## Cl2CuH4O2 [Pmna, No. 53]
r2SCAN+SOC results
remark: other calculations of this phase find no net moment
total spin moment: 1.00 μB per formula unit